Computed values

formula & space group & theory & result \\
\hline
MgIr & Pm-3m, no. 221 & r2SCAN meta-GGA & unit cell volume (Z = 1) 29.42 Å³ \\
FeNbN$_{2}$ & P6$_{3}$/mmc, no. 194 & r2SCAN meta-GGA & unit cell volume 81.52 Å³; number of atoms in the cell 8 \\
Al2SnS4 & I4 & r²SCAN+rVV10 & unit cell volume 319.9 Å³; number of formula units Z 2 \\
C$_{9}$H$_{12}$N$_{6}$O$_{5}$ & P-1, no. 2 & r²SCAN+rVV10 & unit cell volume (64 atoms) 548.5 Å³; volume per atom 8.570 Å³ \\
bismuth copper oxyselenide & P4/nmm, no. 129 & vdW-DF2 & unit cell volume 158.1 Å³; number of formula units Z 2 \\
Mn$_{4}$InSnC$_{2}$ & P-6m2, no. 187 & r2SCAN meta-GGA & unit cell volume (8 atoms) 105.8 Å³ \\
CrRu5 & Amm2 & r2SCAN meta-GGA & unit cell volume 158.8 Å³; number of formula units Z 2 \\
W$_{3}$IrPt$_{2}$ & P4/mmm, no. 123 & GGA-PBEsol & unit cell volume (6 atoms) 89.86 Å³ \\